Computed values

At the r2SCAN level, Cr4GaSnN2 (P-6m2) shows a formation energy relative to the convex hull of 140 meV per atom, an energy of cohesion of 4.03 eV/atom, a DOS at EF of 0.23 per eV per atom, a band value of the electronic specific heat coefficient of 4.40 mJ/(mol K²), a ρ of 6.91 g/cm³ and an E_form (SOC) of -0.325 eV/atom. According to r2SCAN, ScIrGa4Al (P4/mmm) has a formation energy relative to the convex hull of 64 meV per atom, an energy of cohesion of 4.28 eV/atom, a DOS at EF of 0.29 per eV per atom, a band value of the electronic specific heat coefficient of 4.76 mJ/(mol K²), a ρ of 7.59 g/cm³ and an E_form (SOC) of -0.542 eV/atom. At the r2SCAN level, Nb2AlB6 (P6/mmm) shows a formation energy relative to the convex hull of 43 meV per atom, an energy of cohesion of 6.47 eV/atom, a DOS at EF of 0.28 per eV per atom, a band value of the electronic specific heat coefficient of 5.85 mJ/(mol K²) and a ρ of 5.68 g/cm³. According to r2SCAN, Sc3TaIr4 (I4/mmm) has a formation energy relative to the convex hull of 73 meV per atom, an energy of cohesion of 7.00 eV/atom, a DOS at EF of 0.59 per eV per atom, a band value of the electronic specific heat coefficient of 11.12 mJ/(mol K²), a ρ of 13.6 g/cm³ and an E_form (SOC) of -0.919 eV/atom. According to r2SCAN, Y5Ag (C2/m) has a formation energy relative to the convex hull of 61 meV per atom, an energy of cohesion of 3.96 eV/atom, a DOS at EF of 0.94 per eV per atom, a band value of the electronic specific heat coefficient of 13.26 mJ/(mol K²) and a ρ of 5.03 g/cm³. At the r2SCAN level, CaMgGa2Al (I-4m2) shows a formation energy relative to the convex hull of 0.0 meV per atom, an energy of cohesion of 3.03 eV/atom, a DOS at EF of 0.22 per eV per atom, a band value of the electronic specific heat coefficient of 2.55 mJ/(mol K²) and a ρ of 3.67 g/cm³. According to r2SCAN, Cu5Si (pentacopper silicide) (Cmmm) has a formation energy relative to the convex hull of 28 meV per atom, an energy of cohesion of 4.06 eV/atom, a DOS at EF of 0.29 per eV per atom, a band value of the electronic specific heat coefficient of 4.14 mJ/(mol K²) and a ρ of 8.29 g/cm³. Measurements on Cu5Si (cubic, P4332) find a density of 7.9 g/cm³. According to r2SCAN, ScMgAg4 (C2/m) has a formation energy relative to the convex hull of 33 meV per atom, an energy of cohesion of 3.06 eV/atom, a DOS at EF of 0.45 per eV per atom, a band value of the electronic specific heat coefficient of 6.42 mJ/(mol K²) and a ρ of 7.61 g/cm³. According to r2SCAN, BaRhSnGe (P4/nmm) has a formation energy relative to the convex hull of 104 meV per atom, an energy of cohesion of 4.33 eV/atom, a DOS at EF of 0.38 per eV per atom, a band value of the electronic specific heat coefficient of 3.60 mJ/(mol K²), a ρ of 6.60 g/cm³ and an E_form (SOC) of -0.672 eV/atom. At the r²SCAN+rVV10 level, TaSb3S8 (R-3m) shows a formation energy relative to the convex hull of 50 meV per atom, an energy of cohesion of 3.92 eV/atom, a DOS at EF of 0.37 per eV per atom, a band value of the electronic specific heat coefficient of 10.4 mJ/(mol K²), a ρ of 4.70 g/cm³ and an E_form (SOC) of -0.462 eV/atom. At the r2SCAN level, FeNi6Zn2 (P-62m) shows a formation energy relative to the convex hull of 121 meV per atom, an energy of cohesion of 4.00 eV/atom, a DOS at EF of 0.65 per eV per atom, a band value of the electronic specific heat coefficient of 13.77 mJ/(mol K²) and a ρ of 8.87 g/cm³. According to r2SCAN, Rh2GaAl (Pmma) has a formation energy relative to the convex hull of 0.0 meV per atom, an energy of cohesion of 5.27 eV/atom, a DOS at EF of 0.27 per eV per atom, a band value of the electronic specific heat coefficient of 2.48 mJ/(mol K²) and a ρ of 9.40 g/cm³.